Simulation summary

Within PBEsol+DMFT, AlAgPtRu (F-43m) is found to have an electronic heat capacity coefficient γ of 20.828 mJ/(mol K²).

AlFeOsTi (F-43m) was studied in PBEsol+DMFT, where its electronic heat capacity coefficient γ equals 14.424 mJ/(mol K²).

Ni₂YB₆ (Immm) was studied in DFT-r2SCAN, where its energy above hull equals 99 meV/atom, its cohesive energy equals 6.01 eV/atom, its states at Fermi level equals 0.29 per eV per atom, its unenhanced Sommerfeld coefficient equals 6.12 mJ/(mol K²) and its density equals 5.58 g/cm³.

Pt₂Pd₂Ni₅ (C2/m) was studied in DFT-r2SCAN, where its energy above hull equals 31 meV/atom, its cohesive energy equals 4.81 eV/atom, its states at Fermi level equals 1.09 per eV per atom, its unenhanced Sommerfeld coefficient equals 23.13 mJ/(mol K²), its density equals 12.97 g/cm³ and its formation energy with spin-orbit coupling equals -0.042 eV/atom.

Within r²SCAN+rVV10, Bi₈Pt₃Ca₄ (P-4m2) is found to have an energy above hull of 71 meV/atom, a cohesive energy of 3.76 eV/atom, a states at Fermi level of 0.51 per eV per atom, an unenhanced Sommerfeld coefficient of 17.8 mJ/(mol K²), a density of 9.87 g/cm³ and a formation energy with spin-orbit coupling of -0.556 eV/atom.

Within DFT-r2SCAN, Ga₄Zn₃Sc₂ (Cmce) is found to have an energy above hull of 72 meV/atom, a cohesive energy of 3.03 eV/atom, a states at Fermi level of 0.35 per eV per atom, an unenhanced Sommerfeld coefficient of 7.38 mJ/(mol K²) and a density of 6.23 g/cm³.

Within r²SCAN+rVV10, Y₄SbP₂ (Cmcm) is found to have an energy above hull of 21 meV/atom, a cohesive energy of 5.40 eV/atom, a states at Fermi level of 0.59 per eV per atom, an unenhanced Sommerfeld coefficient of 9.73 mJ/(mol K²), a density of 4.97 g/cm³ and a formation energy with spin-orbit coupling of -1.503 eV/atom.

Within PBEsol+DMFT, Sc2HfTiRu2Co2 (P4mm) (1 + 1 superlattice) is found to have an electronic heat capacity coefficient γ of 10.072 mJ/(mol K²).

Within PBEsol+DMFT, Ni₅Rh₃ (Cmmm) is found to have an electronic heat capacity coefficient γ of 51.264 mJ/(mol K²).

Mo₂VNb (P4/mmm) was studied in DFT-r2SCAN, where its lowest optical phonon at the zone centre (negative if imaginary) equals 193.2 cm⁻¹, its mean linear thermal expansion coefficient at 300 K equals 6.123 10⁻⁶/K, its thermal expansion coefficient across the c axis at 300 K equals 6.043 10⁻⁶/K, its thermal expansion coefficient along the c axis at 300 K equals 6.284 10⁻⁶/K, its mean Grüneisen parameter at 300 K equals 1.680 and its heat capacity at constant pressure at 300 K equals 94.76 J/(mol K).

In₄La₅ (C2/m) was studied in DFT-r2SCAN, where its energy above hull equals 34 meV/atom, its cohesive energy equals 3.83 eV/atom, its states at Fermi level equals 0.66 per eV per atom, its unenhanced Sommerfeld coefficient equals 13.95 mJ/(mol K²) and its density equals 6.33 g/cm³.

Within DFT-r2SCAN, RhNi₃Se₆ (R3) is found to have an energy above hull of 62 meV/atom, a cohesive energy of 3.81 eV/atom, a states at Fermi level of 0.33 per eV per atom, an unenhanced Sommerfeld coefficient of 7.7 mJ/(mol K²) and a density of 6.99 g/cm³.

Within PET-OMat, harmonic, at constant volume, on a structure that the potential relaxed and DFT didn't, AgIr₂Cr (P4/mmm) is found to have a harmonic heat capacity at 298 K by a learned potential of 95.6 J/(mol K).

Within DFT-r2SCAN, Sc₄SbAsTe₂ (P2/m) is found to have an energy above hull of 48 meV/atom, a cohesive energy of 4.62 eV/atom, a states at Fermi level of 0.52 per eV per atom, an unenhanced Sommerfeld coefficient of 9.76 mJ/(mol K²), a density of 5.40 g/cm³ and a formation energy with spin-orbit coupling of -1.356 eV/atom.

IrNi₃Co₂ (Cmmm) was studied in DFT-r2SCAN, where its energy above hull equals 15 meV/atom, its cohesive energy equals 5.10 eV/atom, its states at Fermi level equals 0.58 per eV per atom, its unenhanced Sommerfeld coefficient equals 8.22 mJ/(mol K²), its density equals 11.79 g/cm³ and its formation energy with spin-orbit coupling equals -0.011 eV/atom.

Within harmonic phonons (r²SCAN+U, with PBEsol+U's Born charges), O3-lithium chromite (LiCrO2) is found to have a harmonic heat capacity at 298 K by r2SCAN+U of 72.8 J/(mol K).

Al₃AuSr₃Si₂ (P-62m) was studied in DFT-r2SCAN, where its energy above hull equals 89 meV/atom, its cohesive energy equals 3.67 eV/atom, its states at Fermi level equals 0.15 per eV per atom, its unenhanced Sommerfeld coefficient equals 3.15 mJ/(mol K²), its density equals 4.80 g/cm³ and its formation energy with spin-orbit coupling equals -0.470 eV/atom.

Within DFT-r2SCAN, PtBaSi (P2₁/c) is found to have an energy above hull of 80 meV/atom, a cohesive energy of 5.13 eV/atom, a states at Fermi level of 0.37 per eV per atom, an unenhanced Sommerfeld coefficient of 2.61 mJ/(mol K²), a density of 7.73 g/cm³ and a formation energy with spin-orbit coupling of -0.982 eV/atom.

B2 cobalt monoaluminide (CoAl) (Pm-3m) was studied in DFT-PBEsol, where its mean linear thermal expansion coefficient at 300 K equals 9.194 10⁻⁶/K, its mean Grüneisen parameter at 300 K equals 1.677, its heat capacity at constant pressure at 300 K equals 43.92 J/(mol K) and its entropy at 298.15 K equals 42.66 J/(mol K). Experiment gives it a standard entropy of 54.4 J/(mol K) (cubic, 298 K).

Mo₅Nb₄Hf (P4/mmm) was studied in DFT-r2SCAN, where its energy above hull equals 42 meV/atom, its cohesive energy equals 6.12 eV/atom, its states at Fermi level equals 0.79 per eV per atom, its unenhanced Sommerfeld coefficient equals 18.6 mJ/(mol K²), its density equals 10.09 g/cm³ and its formation energy with spin-orbit coupling equals -0.096 eV/atom.

The (100) facet of Ni₃Sb (I4/mmm) (3.7 Å film) was studied in PBEsol+DMFT, where its electronic heat capacity coefficient γ equals 19.060 mJ/(mol K²).

Within DFT-r2SCAN, AlSc₂YS₆ (R3) is found to have an isochoric heat capacity (50 K) of 42 J/(mol K), an isochoric heat capacity (100 K) of 121 J/(mol K), an isochoric heat capacity (200 K) of 200 J/(mol K), an isochoric heat capacity (298 K) of 225 J/(mol K), an isochoric heat capacity (600 K) of 243 J/(mol K) and an isochoric heat capacity (1000 K) of 247 J/(mol K).

Within r²SCAN+rVV10, GaInS₃ (Cmc2₁) is found to have an isochoric heat capacity (50 K) of 30.0 J/(mol K), an isochoric heat capacity (100 K) of 64.5 J/(mol K), an isochoric heat capacity (200 K) of 100.5 J/(mol K), an isochoric heat capacity (298 K) of 112.5 J/(mol K), an isochoric heat capacity (600 K) of 121.5 J/(mol K) and an isochoric heat capacity (1000 K) of 123.5 J/(mol K).

YScNiIr (F-43m) was studied in DFT-r2SCAN, where its energy above hull equals 72 meV/atom, its cohesive energy equals 5.67 eV/atom, its states at Fermi level equals 0.52 per eV per atom, its unenhanced Sommerfeld coefficient equals 4.92 mJ/(mol K²), its density equals 8.93 g/cm³ and its formation energy with spin-orbit coupling equals -0.673 eV/atom.

Within PBEsol+DMFT, V₂La₃N₆ (I4/mmm) is found to have an electronic heat capacity coefficient γ of 6.65 mJ/(mol K²).

Within PBEsol+DMFT, RhSb₃Se₃S₅ (Cm) is found to have an electronic heat capacity coefficient γ of 12.29 mJ/(mol K²).

Co₂YSiAs (I4mm) was studied in PBEsol+DMFT, where its electronic heat capacity coefficient γ equals 18.175 mJ/(mol K²).

Within DFT-r2SCAN, SnPdHf (P6₃mc) is found to have an energy above hull of 100 meV/atom, a cohesive energy of 5.25 eV/atom, a states at Fermi level of 0.19 per eV per atom, an unenhanced Sommerfeld coefficient of 1.35 mJ/(mol K²), a density of 11.19 g/cm³ and a formation energy with spin-orbit coupling of -0.671 eV/atom.

Mg₂CaF₆ (C2/m) was studied in DFT-r2SCAN, where its vibrational entropy (50 K) equals 11.7 J/(mol K), its vibrational entropy (100 K) equals 47.7 J/(mol K), its vibrational entropy (200 K) equals 128.7 J/(mol K), its vibrational entropy (298 K) equals 196.2 J/(mol K), its vibrational entropy (600 K) equals 337.5 J/(mol K) and its vibrational entropy (1000 K) equals 449.1 J/(mol K).

Mg2Ti5C3 (R-3m) was studied in r²SCAN+DMFT at 600 K with a fixed double counting, where its magnetic ions' share of the states at the poorer edge of the gap by DMFT, taken as 0 if there is no gap or a wide band sets it equals 0.00 % and its electronic heat capacity coefficient by DMFT equals 11.3 mJ/(mol K²).

InAgCu₃ (C2/m) was studied in DFT-r2SCAN, where its energy above hull equals 71 meV/atom, its cohesive energy equals 3.35 eV/atom, its states at Fermi level equals 0.27 per eV per atom, its unenhanced Sommerfeld coefficient equals 3.15 mJ/(mol K²) and its density equals 9.27 g/cm³.

Within DFT-r2SCAN, CoNbAs (Pnma) is found to have an energy above hull of 32 meV/atom, a cohesive energy of 5.17 eV/atom, a states at Fermi level of 0.40 per eV per atom, an unenhanced Sommerfeld coefficient of 2.85 mJ/(mol K²) and a density of 9.01 g/cm³.